DFT results

| Compound | Symmetry | Case | Method | Remark | Largest spin moment on one atom [μB] |
|---|---|---|---|---|---|
| MnFe8Pt2Pd | Pm | neutral N interstitial, 24-atom cell | HSE | not the ground state; doubtful: the result may have an error that comes from the set-up or the analysis | 3.377 |
| MnZn3Te4 | P-42m | -1.6% equibiaxial strain in (110) | r2SCAN+rVV10 | - | 4.485 |
| BaAl2V2O8 | P-3 | - | PBEsol+U | - | 1.101 |
| Li2InNiF8 | Cmmm | at 9 GPa | HSE12 | - | 0.900 |